Computed values

Compound & Symmetry & Method & Result \\
\hline
niobium dioxyfluoride (NbO$_{2}$F) & #19 & r²SCAN shifted to the HSE06 gap & direct-transition absorption onset at α = 1 × 10⁴ cm⁻¹ 4.47 eV; calculated blueshift of the absorption onset from the bandgap 0.10 eV; direct-transition absorption onset at α = 10 × 10⁴ cm⁻¹ 4.52 eV; direct optical absorption coefficient α at λ = 589 nm 0.00 per μm; η$_{max}$ of an ideal 0.5 μm thick solar cell (direct transitions only) 0.0 % \\
Mn$_{2}$Co$_{4}$GaGe & #166 & DFT (r2SCAN) & local magnetic moment on Mn 3.05 μB; local magnetic moment on Ga -0.08 μB; local magnetic moment on Ge -0.05 μB \\
Co$_{2}$WAl & #123 & DFT (r2SCAN) & Drude plasma energy ħΩ_p 4.58 eV; r.m.s. Fermi speed 5.76 ×10⁵ m/s; ρλ 14.6 ×10⁻¹⁶ Ω m²; ω$_{p}$,min 3.87 eV; maximum plasma frequency 4.89 eV; ρλ product along the best axis 13.1 ×10⁻¹⁶ Ω m² \\
Ti$_{4}$CuZn$_{3}$ & #123 & DFT (r2SCAN) & magnetic moment per atom 0.0 μB per atom \\